First-principles data

| crystal | symmetry | system | theory | remark | result |
|---|---|---|---|---|---|
| ScAl3N4 | Cm | O on N's site, site 2a at 0.56 0 0.25 | r2SCAN with HSE06 band edges | further charges may be stable | ZPL energy for hole capture by the 0 charge state 3.91 eV; relaxation energy for hole capture in charge state 0 0.78 eV; average phonon energy for hole capture in charge state 0 73 meV; lower bound on the HR factor for hole capture at charge 0 10.7; classical hole capture barrier from the configuration coordinate diagram (initial charge 0) 3.15 eV; emission peak energy for radiative hole capture in charge state 0 3.13 eV |
| ordered Sr<sub>1.5</sub>Ca<sub>0.5</sub>AlRuO<sub>6</sub> | P4<sub>2</sub>/nnm, #134 | - | r²SCAN | - | density ρ 5.54 g/cm^3; energy relative to the most stable decomposition products 8 meV per atom; cohesive energy of the solid 5.67 eV/atom |
| (01-12)-oriented BaNiCo<sub>3</sub>O<sub>8</sub> surface | R-3m, #166 | 2 O termination above BaNiCo | r²SCAN | - | work function 4.49 eV |
| Zr<sub>4</sub>GaGe<sub>3</sub> | Pm, #6 | - | r²SCAN | - | Zr 4d PDOS at E<sub>F</sub> (states/eV/Zr atom) 0.70; Ga 4s PDOS at E<sub>F</sub> (states/eV/Ga atom) 0.010; Ga 4p PDOS at E<sub>F</sub> (states/eV/Ga atom) 0.12; Ge 4s PDOS at E<sub>F</sub> (states/eV/Ge atom) 0.009; Ge 4p PDOS at E<sub>F</sub> (states/eV/Ge atom) 0.092 |